Task: estimate the r2SCAN shifted to the HSE06 gap result for monoclinic InCuAgF₆ (space group C2/c).
Answer: direct absorption onset at α = 1 μm⁻¹ 3.45 eV, theoretical blueshift of the absorption onset from the bandgap 0.09 eV, direct absorption onset at α = 10 μm⁻¹ 3.49 eV, α_direct at λ = 589 nm 0.00 per μm and ideal solar cell efficiency for a 0.5 μm thick absorber with direct absorption only 1.1 %

Task: estimate the r2SCAN+rVV10 shifted to the HSE06 gap result for tetragonal Na₂Cs₃I₃Br₂ (space group I4/mmm).
Answer: direct absorption onset at α = 1 μm⁻¹ 4.88 eV, theoretical blueshift of the absorption onset from the bandgap 0.24 eV, direct absorption onset at α = 10 μm⁻¹ 5.62 eV, α_direct at λ = 589 nm 0.00 per μm and ideal solar cell efficiency for a 0.5 μm thick absorber with direct absorption only 0.0 %

Task: estimate the r2SCAN+U shifted to the HSE06 gap result for monoclinic ULi₂Br₆ (space group C2/m).
Answer: direct absorption onset at α = 1 μm⁻¹ 3.14 eV, theoretical blueshift of the absorption onset from the bandgap 0.20 eV, direct absorption onset at α = 10 μm⁻¹ 4.67 eV, α_direct at λ = 589 nm 0.00 per μm and ideal solar cell efficiency for a 0.5 μm thick absorber with direct absorption only 1.8 %

Task: estimate the r2SCAN+rVV10 shifted to the HSE06 gap result for rhombohedral ZnMg₄Se₅ (space group R3m).
Answer: direct absorption onset at α = 1 μm⁻¹ 3.08 eV, theoretical blueshift of the absorption onset from the bandgap 0.02 eV, direct absorption onset at α = 10 μm⁻¹ 4.46 eV, α_direct at λ = 589 nm 0.00 per μm and ideal solar cell efficiency for a 0.5 μm thick absorber with direct absorption only 3.7 %